First-principles data

With DFT (PBEsol), we obtain for MoCo2 (space group Cmcm) a volume of the unit cell of 139.6 Å³ and a number of atoms in the cell of 12.
Calculations on Sc3Ni2Zn3 (space group P-62m) with r2SCAN meta-GGA yield a volume of the unit cell (Z = 1) of 131.7 Å³.
Calculations on KMnNpO6 (space group No. 149) with r2SCAN meta-GGA yield a volume of the unit cell of 140.4 Å³, a number of atoms in the cell of 9 and a volume per atom of 15.60 Å³.
Calculations on monoclinic HfO2 (space group P21/c) with r²SCAN+D4 yield a volume of the unit cell (Z = 4) of 137.6 Å³.
With DFT-LDA, we obtain for Sc3AlN4 (space group No. 166) a volume of the unit cell (hexagonal axes, 24 atoms) of 244.4 Å³.
With MACE-MPA-0 (machine-learned potential), we obtain for InAlO3 (space group No. 8) a volume of the unit cell of 235.9 Å³ and a number of atoms in the cell of 20.
With DFT (PBEsol), we obtain for La4S4TeSe (space group No. 12) a volume of the unit cell of 669.9 Å³ and a number of formula units Z of 2.
Calculations on TlCa15YSi7O32 (space group Pm) with PBE0 yield a volume of the unit cell of 785.1 Å³, a number of formula units Z of 1 and a volume per atom of 14.02 Å³.
Calculations on C7H5As (space group No. 7) with r²SCAN+D3(BJ) yield a volume of the unit cell of 319.8 Å³ and a number of formula units Z of 2.
With HSE06 hybrid DFT, we obtain for TaTiMo10 (space group No. 2) a volume of the unit cell of 186.9 Å³, a number of atoms in the cell of 12 and a volume per atom of 15.58 Å³.
With r2SCAN meta-GGA, we obtain for Rb12Ba6O (space group No. 148) a volume of the unit cell (hexagonal axes, Z = 3) of 4590 Å³.
Calculations on Pb2S3 (space group No. 166) with r²SCAN+rVV10+SOC yield a volume of the unit cell (hexagonal axes) of 364.1 Å³, a number of formula units Z of 3 and a volume per atom of 24.27 Å³.
With r2SCAN meta-GGA, we obtain for Sc4STe5 (space group No. 12) a volume of the unit cell of 564.6 Å³ and a number of formula units Z of 2.
With SevenNet-l3i5 (machine-learned potential), we obtain for RbInS2 (space group R-3m) a volume of the unit cell (hexagonal axes, 12 atoms) of 311.9 Å³.
With GFN1-xTB (tight binding), we obtain for hexagonal diamond tin a volume of the unit cell of 138.1 Å³, a number of atoms in the cell of 4 and a volume per atom of 34.52 Å³.
Calculations on AgZnGaTe3 (space group No. 20) with r²SCAN+rVV10 yield a volume of the unit cell of 706.1 Å³ and a number of formula units Z of 4.
Calculations on YGa4AlN6 (space group No. 156) with WC yield a volume of the unit cell (Z = 1) of 149.8 Å³.
With HSE06 hybrid DFT, we obtain for Cs2HfCl4Br2 (space group No. 12) a volume of the unit cell (Z = 2) of 632.3 Å³.
With DFT (PBEsol), we obtain for Ga3Al5P8 (space group No. 156) a volume of the unit cell of 325.4 Å³ and a number of atoms in the cell of 16.
Calculations on Ce2ZrO6 (space group P-3m1) with r²SCAN+rVV10 yield a volume of the unit cell (9 atoms) of 112.4 Å³ and a volume per atom of 12.49 Å³.
Calculations on 1T-palladium diselenide (space group No. 164) with rev-vdW-DF2 yield a volume of the unit cell of 61.47 Å³, a number of atoms in the cell of 3 and a volume per atom of 20.49 Å³.
Calculations on Pt5Au3 (space group No. 166) with EAM (force field) yield a volume of the unit cell (hexagonal axes) of 377.4 Å³ and a number of atoms in the cell of 24.
Calculations on ZnAl2Se4 (zinc aluminum selenide) (space group No. 227) with r2SCAN meta-GGA yield a volume of the unit cell (56 atoms) of 1187 Å³.
With r2SCAN meta-GGA, we obtain for KAuF4 (potassium tetrafluoroaurate) (space group No. 221) a volume of the unit cell (Z = 3) of 421.7 Å³.